* Ca3P (space group Pnma): r2SCAN+rVV10 magnetisation μ0M 0.095 T, Fermi-level spin polarization 94 %
* Cs2SrZn3F12 (space group R-3m): r²SCAN magnetisation μ0M 0.080 T, Fermi-level spin polarization -100 %
* Rb2KCrF6 (space group Fm-3m): r2SCAN+U magnetisation μ0M 0.20 T
* ScMg2Zr (space group P4/mmm): r²SCAN magnetisation μ0M 0.030 T, Fermi-level spin polarization -21 %
* Sr2CuPtO6 (space group I4/m): r²SCAN magnetisation μ0M 0.29 T, Fermi-level spin polarization -99 %
* SrAcCoO4 (space group Ama2): r2SCAN+U magnetisation μ0M 0.24 T, Fermi-level spin polarization 100 %
* WNi14Zn (space group P4/mmm): r²SCAN magnetisation μ0M 0.44 T, Fermi-level spin polarization -74 %
* NaTiVTe4 (space group P1): r2SCAN+rVV10 magnetisation μ0M 0.13 T, Fermi-level spin polarization 69 %
* Rb2PuHCl6 (space group P-1): r2SCAN+U magnetisation μ0M 0.19 T
* CaLaBiFeO6 (space group Pc): r²SCAN magnetisation μ0M 0.35 T, Fermi-level spin polarization -22 %
* Ce3WO6Cl3 (space group P63/m): r2SCAN+U magnetisation μ0M 0.17 T
* VWO4 (space group Cmmm): r²SCAN magnetisation μ0M 0.40 T, Fermi-level spin polarization 70 %